Simulation summary

GGA-PBEsol predicts that In2GaP3 (P3m1) has a volume of the unit cell of 141.7 Å³ and a number of formula units Z of 1.

r2SCAN+rVV10 gives BiSc2Sb (R-3m, #166) a unit-cell volume (hexagonal axes, 12 atoms) of 311.3 Å³.

r2SCAN+rVV10 predicts that Ru3P4 (Pnma, #62) has a unit cell volume (Z = 4) of 405.7 Å³.

r2SCAN+rVV10 gives Nb3Sb2Te5 (I-43m, #217) a unit cell volume (40 atoms) of 959.6 Å³.

r²SCAN predicts that Ni2HfSb (P63/mmc) has a unit cell volume of 124.4 Å³ and a number of atoms in the cell of 8.

rVV10 gives WNbTe4 (P-6m2, #187) a volume of the conventional unit cell (Z = 1) of 164.1 Å³ and a volume per atom of 27.35 Å³.

GGA-PBE gives Co3Pd5Ni2 (P3m1) a volume of the unit cell (10 atoms) of 133.6 Å³.

GGA-PBEsol gives AlGaMgSe2Te2 (P1, #1) a unit-cell volume of 197.7 Å³ and a number of atoms in the cell of 7.